Simulation summary

formula & symmetry & case & theory & remark & median mean free path of heat-carrying phonons [nm] & median vg (heat carriers) [km s⁻¹] & median relaxation time τ of the heat carriers [ps] \\
\hline
Nb5Si3 & I4/mcm & at 300 K & r2SCAN meta-GGA & - & 65 & 3.7 & 18 \\
BaSr3Sn2 & Pmc21 & at 300 K & r2SCAN meta-GGA & - & 13 & 1.6 & 7.7 \\
CrMnAsO6 & P42nm & T = 300 K & r2SCAN+U & - & 100 & 4.6 & 20 \\
CdMg2SeS2 & Cmc21 & T = 300 K & r2SCAN+rVV10 & - & 130 & 2.1 & 61 \\
α-tin telluride & - & T = 300 K & r2SCAN+rVV10 & These force constants put the top of the spectrum at 143 cm⁻¹, where frozen waves give 133, so the fit is doubtful & 6.5 & 1.7 & 3.6 \\
BiMgO(PO4) & P21/c & at 300 K & r2SCAN meta-GGA & - & 43 & 2.7 & 14 \\
CuSiAsS & R3m & T = 600 K & r2SCAN meta-GGA & - & 68 & 2.9 & 19 \\
manganese thiogallate & I-4 & T = 600 K & r2SCAN meta-GGA & - & 54 & 2.7 & 18 \\